Simulation summary

With r²SCAN with HSE06 band edges, we obtain for an arsenic antisite on the cadmium site ($\mathrm{As_{Cd}}$) in AsCdNa [#62] a (+/0) thermodynamic transition level above the valence band edge of 0.23 eV and a (+/0) thermodynamic transition level below the conduction band edge of 0.00 eV.

With r²SCAN+rVV10 with HSE06 band edges, we obtain for arsenic at the tellurium position ($\mathrm{As_{Te}}$) in Ba$_2$Ge$_2$Te$_5$ [#33] (4a site at (0.06, 0.68, 0.95)) a (0/-) thermodynamic transition level above the valence band edge of 0.41 eV and a (0/-) thermodynamic transition level below the conduction band edge of 0.94 eV.

Calculations on O on Se's site in La2O2Se [P-3m1] with DD-RSH-CAM yield a (0/-) thermodynamic transition level above the valence band edge of 3.63 eV and a (0/-) thermodynamic transition level below the conduction band edge of 0.30 eV.

With r²SCAN with HSE06 band edges, we obtain for a boron vacancy ($\mathrm{V_{B}}$) in B$_6$Ca$_2$O$_{11}$ [#14] (4e site (0.2, 0.24, 0.31)) (remark: further charges may be stable) a (0/-) thermodynamic transition level above the valence band edge of 2.32 eV, a (0/-) thermodynamic transition level below the conduction band edge of 5.21 eV, a (-/2-) thermodynamic transition level above the valence band edge of 2.99 eV, a (-/2-) thermodynamic transition level below the conduction band edge of 4.53 eV, a (2-/3-) thermodynamic transition level above the valence band edge of 3.08 eV and a (2-/3-) thermodynamic transition level below the conduction band edge of 4.44 eV.

With r²SCAN with HSE06 band edges, we obtain for chromium at the scandium position ($\mathrm{Cr_{Sc}}$) in AlO$_3$Sc perovskite [#62] a (0/-) thermodynamic transition level above the valence band edge of 4.30 eV, a (0/-) thermodynamic transition level below the conduction band edge of 2.27 eV, a (-/2-) thermodynamic transition level above the valence band edge of 5.94 eV and a (-/2-) thermodynamic transition level below the conduction band edge of 0.63 eV.

Calculations on carbon at the arsenic position ($\mathrm{C_{As}}$) in As$_4$BaMg$_5$ [#164] (Wyckoff 2d, x = 1/3, y = 2/3, z = 0.39) with HSE06 yield a (0/-) thermodynamic transition level above the valence band edge of 0.01 eV and a (0/-) thermodynamic transition level below the conduction band edge of 1.37 eV.

Calculations on an indium interstitial ($\mathrm{In_{i}}$) in In$_5$RbS$_8$ [#12] with r²SCAN with HSE06 band edges (remark: further charges may be stable) yield a (3+/+) thermodynamic transition level above the valence band edge of 1.67 eV and a (3+/+) thermodynamic transition level below the conduction band edge of 0.66 eV.

Calculations on strontium at the potassium position ($\mathrm{Sr_{K}}$) in antifluorite K$_2$Te with HSE06 yield a (+/0) thermodynamic transition level above the valence band edge of 2.85 eV and a (+/0) thermodynamic transition level below the conduction band edge of 0.14 eV.